Calculated properties

formula	symmetry	system	method	remark	result	experiment
C$_{11}$H$_{12}$O$_{5}$	P1	-	r2SCAN+rVV10	-	average net Bader charge per C atom 0.38 e; average net Bader charge per H atom 0.16 e; average net Bader charge per O atom -1.23 e	-
cubic cesium lead chloride (100) with a kesterite-type CZTS(100) overlayer	-	-	r2SCAN+rVV10	-	closest atomic contact across the interface 2.32 Å	-
BaTi(AsO$_{4}$)$_{2}$	P$\bar{3}$	-	r2SCAN shifted to the HSE06 gap	-	lowest photon energy with direct absorption coefficient α$_{dir}$ ≥ 1 μm⁻¹ 4.78 eV; calculated onset–gap separation (E$_{onset}$ − E$_{gap}$) 0.17 eV; lowest photon energy with direct absorption coefficient α$_{dir}$ ≥ 10 μm⁻¹ 5.03 eV; coefficient of direct absorption for 589 nm light 0.00 per μm; ideal solar cell efficiency for a 0.5 μm thick absorber with direct absorption only 0.0 %	-
HoPtGa	Pnma	-	r2SCAN	-	shortest Pt–Ga bond length 2.58 Å; shortest Ho–Pt bond length 2.89 Å	-
Nb$_{2}$NiSe$_{4}$S$_{2}$	C2/m	-	r2SCAN+rVV10	-	average net Bader charge per Ni atom 0.41 e; average net Bader charge per Nb atom 1.74 e; average net Bader charge per Se atom -0.60 e; average net Bader charge per S atom -0.75 e	-
Zn3BeSe4	I-42m	-	r2SCAN with HSE06 band edges	-	p-type doping limit above the VBM -0.46 eV; E$_{C}$ − E$_{F}$ at the n-type dopability limit 0.35 eV	-
Ni3PdCd8	Pm-3m	on the lattice of Ni3PdIn8	r2SCAN	without LO-TO splitting	highest phonon wavenumber at q = 0 (without LO–TO splitting) 177 1/cm	-
zinc-blende AlP	F-43m	Ti on Al's site	r2SCAN with HSE06 band edges	-	emission linewidth at room temperature for hole capture by the 0 charge state 0.26 eV	-
K10Ge(PO4)4	P1	-	r2SCAN+rVV10	-	net magnetic moment μ 0.00 μB per atom	-
CaCu$_{3}$Ga$_{2}$Sb$_{2}$O$_{12}$	Pn$\bar{3}$	-	r2SCAN	-	G 106 GPa; tensile modulus 273 GPa; Poisson's ratio ν 0.28; mass per unit volume 6.45 g/cm3; bulk modulus 208 GPa; A$_{U}$ 0.01	-
Fm-3m Cu(100) on Cmc21 Gd3GaO6(110)	-	-	r2SCAN+rVV10	this method failed a lab check: work of separation	separation work 1.01 J/m2	-
Li$_{2}$NiZrO$_{4}$	I$\bar{4}$m2	-	HSE06	-	magnitude of the largest Ni magnetic moment within atomic spheres 1.68 Bohr magnetons	-
monoclinic dimagnesium diborate	-	-	r2SCAN	-	mass per unit volume 2.92 g/cm3; energy relative to the most stable decomposition products -17 meV atom⁻¹; atomization energy per atom 6.18 eV/atom	density = 2.91 g/cm³ (suanite, calculated from X-ray cell)
β-gallia	C2/m	complex formed by a Zr dopant on a Ga site and a S dopant on an O site	r2SCAN	-	transition level ε(3+/+) measured from the VBM 0.40 eV	-
Sc$_{6}$As$_{3}$SeS$_{2}$	C2/m	-	HSE06	-	near-Fermi-level density of states (DOS, window half-width ≈ 0.4 eV) 0.315 states/eV per atom	-
Ni$_{3}$Au$_{3}$Te$_{8}$	R$\bar{3}$m	-	r2SCAN+rVV10	-	shortest Ni–Te bond length 2.59 Å; shortest Au–Te bond length 2.66 Å	-